DFT results

1. WV2Ru [Fm-3m]: PBE lowest optical phonon at the zone centre (negative if imaginary) 196.6 cm⁻¹
2. Ag2PbBr4 [I4/mmm], no spin: r2SCAN energy of formation -0.7 eV/atom